{"formula": "ζ-Fe2N-type W2C(010) on cubic ZnS(110)", "xc": "r²SCAN+rVV10 with HSE06 band edges", "remark": "this method failed a lab check: a barrier's change between two metals on one substrate", "n-SBH [eV]": 1.07, "p-SBH [eV]": 2.33}
{"formula": "PtAgAu", "sg": "C2/m", "xc": "DFT-r2SCAN", "mean atomic volume [Å3/atom]": 17}
{"formula": "trigonal ordered Ge0.75Si0.25O2", "sg": "P3221, #154", "case": "fluorine substituting for oxygen, Wyckoff position 6c at (0.19, 0.55, 0.92)", "xc": "r²SCAN with HSE06 band edges", "zero-phonon energy for hole capture at a centre of charge -1 [eV]": 3.58, "reorganization energy for hole capture by the q = -1 defect [eV]": 1.93, "average vibrational quantum for hole capture by a center of charge -1 [meV]": 37, "classical activation barrier to radiationless hole capture at a centre of charge -1 [eV]": 0.36, "luminescence peak if a centre of charge -1 captures a hole radiatively [eV]": 1.66, "emission bandwidth at 300 K for hole capture by a center of charge -1 [eV]": 0.80}
{"formula": "SrCuTeF", "sg": "P4/nmm", "case": "electrons", "xc": "r²SCAN+SOC", "thermopower at 600 K for a doping level of 1e+18 cm⁻³ [μV/K]": -478, "thermopower at 600 K for a doping level of 1e+19 cm⁻³ [μV/K]": -283, "thermopower at 600 K for a doping level of 1e+20 cm⁻³ [μV/K]": -117}
{"formula": "tetragonal Ni2PtAl", "sg": "P4/mmm, #123", "xc": "DFT-r2SCAN", "bulk modulus B [GPa]": 215}
{"formula": "monoclinic Zr2Pd3Cu2", "sg": "C2/m, #12", "xc": "DFT-r2SCAN", "Fermi-level density of states [per eV per atom]": 0.42}
{"formula": "AgCuCdSiSe4", "sg": "I-4", "case": "Cd on Ag's site, in the growth that favours it most", "xc": "r²SCAN with HSE06 band edges", "charge-state +1 formation energy (EF at the VB maximum) [eV]": -0.40, "charge-state 0 formation energy (EF at the VB maximum) [eV]": 0.96}
{"formula": "triclinic ordered GaTe0.25Se0.25S0.5", "sg": "P1, #1", "xc": "SevenNet-0+D3(BJ) (machine-learned potential)", "Voigt–Reuss–Hill shear modulus [GPa]": 10.86, "E_Hill [GPa]": 28.53, "νH": 0.313, "longitudinal wave velocity of the polycrystalline aggregate [km s⁻¹]": 2.929, "isotropic aggregate VS [km s⁻¹]": 1.527, "Debye temperature ΘD from the average sound velocity [K]": 175.2}
{"formula": "orthorhombic ordered Ga0.5Al0.5PS4", "sg": "P222, #16", "case": "holes", "xc": "r²SCAN+SOC", "thermopower at 300 K for a doping level of 1e+18 cm⁻³ [μV/K]": 586, "thermopower at 300 K for a doping level of 1e+19 cm⁻³ [μV/K]": 389, "thermopower at 300 K for a doping level of 1e+20 cm⁻³ [μV/K]": 203, "thermopower at 300 K for a doping level of 1e+21 cm⁻³ [μV/K]": 69}
{"formula": "Ba2Pt4Ga3Al", "sg": "P-4m2", "xc": "DFT-r2SCAN", "partial DOS of Ba 5d states at EF per eV and Ba atom": 0.44, "partial DOS of Pt 5d states at EF per eV and Pt atom": 0.32, "partial DOS of Ga 4s states at EF per eV and Ga atom": 0.086, "partial DOS of Ga 4p states at EF per eV and Ga atom": 0.43, "partial DOS of Al 3p states at EF per eV and Al atom": 0.57}
{"formula": "amorphous 70SnO2–19WO3–11ZnO (mol%)", "xc": "r²SCAN+rVV10", "remark": "a learned potential made the glass", "gravimetric density [g/cm3]": 6.680, "tensile modulus [GPa]": 114.476, "cation coordination number (mean)": 5.712, "average distance between bonded atoms [angstrom]": 2.025, "formation energy E_f [eV atom⁻¹]": -1.842}
{"formula": "film of orthorhombic MoO3(100) on K2NiF4-type Ba2ZrS4(110)", "xc": "r²SCAN+rVV10", "work of interfacial separation [J/m^2]": 0.469, "shortest distance across the interface [angstrom]": 2.08, "interface dipole potential [eV]": 0.798}
{"formula": "4H-carborundum", "case": "oxygen-phosphorus pair (O_C–P_C)", "xc": "DFT-HSE06", "binding energy of the complex for Fermi level at the valence band maximum (> 0 is attractive) [eV]": -0.83, "binding energy of the complex for Fermi level in the middle of the gap (> 0 is attractive) [eV]": -0.21, "binding energy of the complex for Fermi level at the conduction band minimum (> 0 is attractive) [eV]": 1.10, "binding energy of the complex for neutral pair from neutral constituents (> 0 is attractive) [eV]": 1.10}
{"formula": "C8H18Cl2N6O4Pt", "sg": "P-1", "xc": "r²SCAN+SOC", "electronic band gap at the r2SCAN+SOC level [eV]": 3.15}
{"formula": "Sc4HfNi5", "sg": "P4/mmm", "xc": "DFT-r2SCAN", "reflection dip wavelength λ_dip [nm]": 570, "R at the reflectance dip [%]": 33}
{"formula": "monoclinic NaCaTiTaO6", "sg": "Pc, #7", "xc": "r²SCAN+rVV10", "calculated band gap [eV]": 3.0}